We ran r2SCAN+rVV10 on BaAg4Te3 (Cm) and found that its ΔHf is -0.57 eV/atom.
We ran r2SCAN on MgFe2CrO6 (Ima2) and found that its ΔHf is -2.04 eV/atom.
When GaScIn2N4 (R-3m) is calculated with LDA, the ΔHf is -0.65 eV/atom.
When HfZr2N3 (I4/mmm, tetragonal) is calculated with PW91, the ΔHf is -2.03 eV/atom.
When Nb7Sb (Im-3m, cubic) is calculated with PBE, the ΔHf is -0.09 eV/atom.
When Mn3Pd2Pt (P4/mmm) is calculated with PBE, the ΔHf is -0.35 eV/atom.
When La5Sn3 (I4/mcm, tetragonal) (without spin polarization) is calculated with PBE, the ΔHf is -0.70 eV/atom.
We ran r2SCAN+rVV10 on NiAs-type CrTe (P63/mmc) and found that its ΔHf is -0.36 eV/atom.
We ran r2SCAN+rVV10 on ZrSCl6 (P-1, triclinic) and found that its ΔHf is -1.42 eV/atom.
We ran r2SCAN on BaXeF8 (I-4) and found that its ΔHf is -1.72 eV/atom.
When Y3Cu4Si4 (Immm, orthorhombic) is calculated with r2SCAN, the ΔHf is -0.68 eV/atom.
We ran r2SCAN+U on SrNiF6 (R-3m) and found that its ΔHf is -2.65 eV/atom.